Computed values

w-indium nitride was studied in LDA, where its cell volume V equals 61.32 Å³ and its number of formula units Z equals 2.

Within r2SCAN, Ta2W2Co2PbSn (Cmcm) is found to have a unit cell volume (Z = 4) of 601.9 Å³.

Within PBE, rhombohedral ordered Cs0.5Na0.5Cl (R-3m) is found to have a unit-cell volume (hexagonal axes, 12 atoms) of 388.6 Å³.

Within r2SCAN, monoclinic Pb8S3Se5 (C2/m) is found to have a unit cell volume of 908.6 Å³ and a number of formula units Z of 2.

rhombohedral SnMg4Se2Te3 (R3m) was studied in PBEsol, where its unit cell volume (hexagonal axes) equals 739.5 Å³ and its number of formula units Z equals 3.

Within PBEsol, MgCd2Bi2 (P-3m1) is found to have a unit cell volume of 139.1 Å³, a number of formula units Z of 1 and a volume per atom of 27.82 Å³.

Within AM05, Ta5NbC4 (P4/m) is found to have a cell volume of 117.7 Å³, a number of atoms in the cell of 10 and a volume per atom of 11.77 Å³.

Within r2SCAN, tetragonal Pd8Ta (I4/mmm) is found to have a unit cell volume of 270.9 Å³ and a number of formula units Z of 2.

orthorhombic barium titanate (BaTiO3) (Amm2) was studied in PET-MAD-S 1.6 (machine-learned potential), where its unit cell volume equals 130.1 Å³ and its number of atoms in the cell equals 10.

Within r2SCAN, tetragonal AlIn2Ti3 (P4/mmm) is found to have a unit cell volume (6 atoms) of 107.8 Å³.

Within PET-OMAD-S (machine-learned potential), cubic beryllium oxide (BeO) (F-43m) is found to have a unit cell volume of 54.99 Å³, a number of atoms in the cell of 8 and a volume per atom of 6.873 Å³.

Within RPBE, orthorhombic arsenic pentoxide is found to have a unit cell volume of 369.3 Å³ and a number of atoms in the cell of 28.

monoclinic FeCN3H6S2 (C2/m) was studied in r2SCAN+rVV10, where its unit cell volume equals 614.6 Å³ and its number of formula units Z equals 4.

tetragonal GaMg2AgO4 (I-42m) was studied in SevenNet-0 (machine-learned potential), where its unit cell volume equals 210.5 Å³ and its number of atoms in the cell equals 16.

monoclinic Mo5W2 (C2/m) was studied in PBEsol, where its volume of the conventional unit cell equals 216.4 Å³, its number of formula units Z equals 2 and its volume per atom equals 15.45 Å³.

Within PBEsol, tetragonal BYNO (Ba2YNbO6) (P4/mmm) is found to have a unit cell volume (10 atoms) of 149.5 Å³ and a volume per atom of 14.95 Å³.

Zn3InAlTe6 (R3) was studied in r2SCAN, where its unit cell volume (hexagonal axes) equals 1033 Å³, its number of atoms in the cell equals 33 and its volume per atom equals 31.30 Å³.

Within SevenNet-l3i5 (machine-learned potential), orthorhombic VTaN2 (Imm2) is found to have a volume of the conventional unit cell of 79.49 Å³ and a number of atoms in the cell of 8.

tetragonal Au4AgMg2 (I4/mmm) was studied in TM, where its unit-cell volume (Z = 2) equals 257.5 Å³.

HgMoF6 (R-3) was studied in PET-OMat-S (machine-learned potential) (remark: doubtful: it relaxed to a cell whose proportions differ from the given one's by over 8%), where its unit-cell volume (hexagonal axes) equals 598.6 Å³ and its number of formula units Z equals 3.

cubic perovskite YAlO3 (Pm-3m) was studied in AM05, where its cell volume V equals 49.73 Å³ and its number of atoms in the cell equals 5.

trigonal Zn2MgPbTe4 (P3m1) was studied in r2SCAN, where its unit-cell volume (Z = 1) equals 270.5 Å³.

ZrAuAl (P63mc) was studied in HSE06, where its unit-cell volume (6 atoms) equals 111.8 Å³.

Within BEEF-vdW, Tl4Nb2S11 (P-1) is found to have a cell volume of 994.8 Å³ and a number of formula units Z of 2.

tetragonal BeCN2 (I-4m2) was studied in r2SCAN, where its unit cell volume (8 atoms) equals 75.60 Å³.

Within r2SCAN, LiNbO3 (Pna21) is found to have a unit cell volume of 213.4 Å³ and a number of atoms in the cell of 20.

tetragonal Al2AuFe (P4/mmm) was studied in r2SCAN, where its cell volume (Z = 1) equals 55.60 Å³.

hexagonal ScKPo2 (P6_3/mmc) was studied in vdW-DF-C09, where its unit-cell volume equals 270.7 Å³ and its number of atoms in the cell equals 8.

Within r2SCAN, CdIn2SiAs4 (I-42m) is found to have a unit-cell volume of 418.7 Å³ and a number of formula units Z of 2.

wurtzite magnesium telluride was studied in LAK, where its unit-cell volume equals 138.7 Å³ and its number of formula units Z equals 2.

triclinic PtSnTe3S (P1) was studied in rev-vdW-DF2, where its unit cell volume equals 323.8 Å³ and its number of formula units Z equals 2.

Within r2SCAN+SOC, YTlGeI6 (P312) is found to have a cell volume V (Z = 1) of 393.2 Å³ and a volume per atom of 43.69 Å³.